Simulation summary

According to r²SCAN, Ag3Zn2Ga3 in P-1 has a unscreened plasma energy of free electrons of 7.80 eV, a least unscreened plasma energy over polarisations of 7.06 eV, a lowest plasmon of 12.08 eV, a plasmonic quality −ε1/ε2 at 633 nm of 0.96, a sunlight absorbed by an opaque piece of 22 % and a daylight through a 10 nm film of 19 %.
According to r²SCAN, LaAu4Zn6 in P-6m2, hexagonal has a unscreened plasma energy of free electrons of 5.31 eV, a least unscreened plasma energy over polarisations of 4.43 eV, a lowest plasmon of 11.53 eV, a plasmonic quality −ε1/ε2 at 633 nm of 1.2, a sunlight absorbed by an opaque piece of 27 % and a daylight through a 10 nm film of 29 %.
According to r²SCAN, Zr4GeSi3 in Pm has a unscreened plasma energy of free electrons of 2.66 eV, a lowest plasmon of 18.00 eV, a sunlight absorbed by an opaque piece of 46 %, a daylight through a 10 nm film of 28 %, a width of hyperbolic range of 0.00 eV and a mean interband ε2 from 800 to 2500 nm of 40.
At the r²SCAN level, Pd2SbTe3 in P-3m1, trigonal shows a unscreened plasma energy of free electrons of 4.80 eV, a least unscreened plasma energy over polarisations of 4.31 eV, a lowest plasmon of 17.55 eV, a plasmonic quality −ε1/ε2 at 633 nm of 0.74, a sunlight absorbed by an opaque piece of 26 % and a daylight through a 10 nm film of 21 %.